According to RPBE, IrMn3Ta2 (0001) in R-3m has an adsorption energy of H by RPBE of -0.70 eV, an adsorption energy of S by RPBE of -2.59 eV and an adsorption energy of H less that of S by RPBE of 1.89 eV.

At the RPBE level, the (100) facet of tapiolite-(Mn) (manganese tantalate) shows an adsorption energy of H by RPBE of 0.72 eV.